Computed values

Crystal & Symmetry & Case & Theory & Result \\
\hline
InP & - & +2% (111) biaxial strain, out-of-plane dimension fixed & GGA-PBEsol & average nearest-neighbor distance 2.567 angstrom; shortest P nearest-neighbour distance 2.567 angstrom; longest center-to-vertex distance in the P coordination polyhedron 2.584 angstrom \\
VB & - & film with its surfaces parallel to the (110) planes, approximately 8 Å thick, with Hf on the outermost V sites & GGA-PBE & average nearest-neighbor distance 2.144 angstrom; thickness d from the bottommost to the topmost atom 6.566 angstrom; d_NN between a substituted site and the rest of the film 2.154 angstrom \\
BaCaTi₂O₆ & P4/mmm & in the unit cell of BaSrTi₂O₆ & GGA-PBEsol & average nearest-neighbor distance 2.113 angstrom; mean bond length between the Ca site and its 12 nearest neighbours 2.736 angstrom \\
SnGe & R3m & +1.5% biaxial strain in the (0001) plane, other dimensions held & GGA-PBEsol & average nearest-neighbor distance 2.651 angstrom; shortest Sn nearest-neighbour distance 2.649 angstrom; longest center-to-vertex distance in the Sn coordination polyhedron 2.777 angstrom \\
V3CdN & Pm-3m & on the lattice of Ni3CdN & GGA-PBEsol & average nearest-neighbor distance 2.056 angstrom; mean bond length between the V site and its 2 nearest neighbours 1.899 angstrom \\
AlB2-type YB₂ & P6/mmm & -3.6% (0001) biaxial strain, out-of-plane dimension fixed & GGA-PBEsol & average nearest-neighbor distance 2.095 angstrom; shortest Y nearest-neighbour distance 2.641 angstrom; longest center-to-vertex distance in the Y coordination polyhedron 2.641 angstrom \\
Ni₂AlSe₂ & I4/mmm & in the unit cell of Ni₂TlSe₂ & GGA-PBE & average nearest-neighbor distance 2.599 angstrom; mean bond length between the Al site and its 8 nearest neighbours 3.403 angstrom \\
ordered In₀.₅Al₀.₅P & P3m1 & -4.5% (0001) biaxial strain, out-of-plane dimension fixed & GGA-PBEsol & average nearest-neighbor distance 2.346 angstrom; shortest Al nearest-neighbour distance 2.310 angstrom; longest center-to-vertex distance in the Al coordination polyhedron 2.330 angstrom \\
ordered Hf₀.₅Ti₀.₅S₂ & Cmmm & in the unit cell of HfTiSe₄ & r²SCAN & average nearest-neighbor distance 2.499 angstrom; mean bond length between the S site and its 3 nearest neighbours 2.587 angstrom \\
HfZrO4 & P21 & (100) surface, 10.2 Å film & GGA-PBE & average nearest-neighbor distance 2.042 angstrom; separation of the film's two opposite outermost atomic planes 9.376 angstrom; separation of the closest pair of atoms 1.951 angstrom \\
B2 ZrRu(110) slab & - & slab thickness = 9.1 Å & GGA-PBEsol & average nearest-neighbor distance 2.720 angstrom; separation of the film's two opposite outermost atomic planes 6.909 angstrom; separation of the closest pair of atoms 2.639 angstrom \\
ordered CdS₀.₅Se₀.₅ & P4̄m2 & +2% [001] uniaxial strain, lateral dimensions fixed & GGA-PBEsol & average nearest-neighbor distance 2.578 angstrom; shortest Se nearest-neighbour distance 2.641 angstrom; longest center-to-vertex distance in the Se coordination polyhedron 2.641 angstrom \\
Zr₂VCN₂ & P3m1 & in the unit cell of Ti₂VCN₂ & r²SCAN & average nearest-neighbor distance 2.079 angstrom; mean bond length between the Zr site and its 6 nearest neighbours 2.154 angstrom \\
AlBP₂ & P4̄m2 & -2.25% (110) biaxial strain, out-of-plane dimension fixed & GGA-PBEsol & average nearest-neighbor distance 2.077 angstrom; shortest Al nearest-neighbour distance 2.277 angstrom; longest center-to-vertex distance in the Al coordination polyhedron 2.277 angstrom \\
Ti₂NbCN₂ & I4mm & in the unit cell of Ti₂VCN₂ & r²SCAN & average nearest-neighbor distance 2.061 angstrom; mean bond length between the Nb site and its 6 nearest neighbours 2.118 angstrom \\
RhCu(112̄0) slab & P6̄m2 & slab thickness = 6.7 Å & GGA-PBE & average nearest-neighbor distance 2.550 angstrom; separation of the film's two opposite outermost atomic planes 5.155 angstrom; separation of the closest pair of atoms 2.501 angstrom \\
InAl2P3 & I-4m2 & on the lattice of GaAl2P3 & GGA-PBEsol & average nearest-neighbor distance 2.340 angstrom; mean bond length between the In site and its 4 nearest neighbours 2.459 angstrom \\
ordered Mg₀.₅Cd₀.₅Se & R3m & in the unit cell of MgZnSe₂ & GGA-PBEsol & average nearest-neighbor distance 2.489 angstrom; mean bond length between the Cd site and its 4 nearest neighbours 2.543 angstrom \\
Ge₃Sb₆SeS₂Te₉ & - & free-standing 2D crystal & GGA-PBEsol & average nearest-neighbor distance 2.884 angstrom; thickness d from the bottommost to the topmost atom 10.51 angstrom; lattice constant a 7.120 angstrom; average distance from Se to its 6 nearest neighbors 2.949 angstrom; average distance from S to its 6 nearest neighbors 2.906 angstrom \\
WMoTe4 & Pmma & sheet, 3 layers & rev-vdW-DF2 & average nearest-neighbor distance 2.732 angstrom; thickness d from the bottommost to the topmost atom 17.72 angstrom; mean interlayer distance 7.042 angstrom \\
InGaAlP3 & P3m1 & +2.4% uniaxial strain along [0001], other dimensions held & GGA-PBEsol & average nearest-neighbor distance 2.414 angstrom; shortest Ga nearest-neighbour distance 2.399 angstrom; longest center-to-vertex distance in the Ga coordination polyhedron 2.414 angstrom \\
AlAs & - & film with its surfaces parallel to the (110) planes, approximately 14 Å thick, with Sb on the outermost As sites & r²SCAN & average nearest-neighbor distance 2.462 angstrom; thickness d from the bottommost to the topmost atom 13.05 angstrom; d_NN between a substituted site and the rest of the film 2.573 angstrom \\
sudburyite (PdSb) & P6₃/mmc & (112̄0) facet, slab thickness = 4.1 Å & GGA-PBEsol & average nearest-neighbor distance 2.608 angstrom; separation of the film's two opposite outermost atomic planes 2.631 angstrom; separation of the closest pair of atoms 2.608 angstrom \\
NbC & P6̄m2 & in the unit cell of NbN & GGA-PBEsol & average nearest-neighbor distance 2.215 angstrom; mean bond length between the C site and its 6 nearest neighbours 2.215 angstrom \\
CdO & Fm-3m & +2.4% uniaxial strain along [111], other dimensions held & r²SCAN & average nearest-neighbor distance 2.372 angstrom; shortest Cd nearest-neighbour distance 2.372 angstrom; longest center-to-vertex distance in the Cd coordination polyhedron 2.372 angstrom \\
NaHg2 & - & (10-10) film, about 14 Å thick, with In for the outermost Hg & GGA-PBE & average nearest-neighbor distance 3.101 angstrom; thickness d from the bottommost to the topmost atom 12.17 angstrom; d_NN between a substituted site and the rest of the film 2.976 angstrom \\
α-YC₂ & - & +2.25% [001]/[100] shear strain & GGA-PBEsol & average nearest-neighbor distance 1.675 angstrom; shortest Y nearest-neighbour distance 2.425 angstrom; longest center-to-vertex distance in the Y coordination polyhedron 2.657 angstrom \\
Si₃C(112̄0) slab & R3m & slab thickness = 6.6 Å & GGA-PBEsol & average nearest-neighbor distance 1.982 angstrom; separation of the film's two opposite outermost atomic planes 6.447 angstrom; separation of the closest pair of atoms 1.827 angstrom \\
AuCu3-type ScIn3 & Pm-3m & on the lattice of YIn3 & GGA-PBEsol & average nearest-neighbor distance 3.228 angstrom; mean bond length between the Sc site and its 12 nearest neighbours 3.228 angstrom \\
AgGaS₂ & I4̄2d & in the unit cell of AgInS₂ & GGA-PBEsol & average nearest-neighbor distance 2.437 angstrom; mean bond length between the Ga site and its 4 nearest neighbours 2.376 angstrom \\
ordered Mg₀.₇₅Zn₀.₂₅O & P4/mmm & -2.4% (001) biaxial strain, out-of-plane dimension fixed & GGA-PBEsol & average nearest-neighbor distance 2.065 angstrom; shortest O nearest-neighbour distance 2.065 angstrom; longest center-to-vertex distance in the O coordination polyhedron 2.138 angstrom \\
antifluorite Na₂Se & - & +3% (001) biaxial strain, out-of-plane dimension fixed & GGA-PBEsol & average nearest-neighbor distance 2.995 angstrom; shortest Na nearest-neighbour distance 2.995 angstrom; longest center-to-vertex distance in the Na coordination polyhedron 2.995 angstrom \\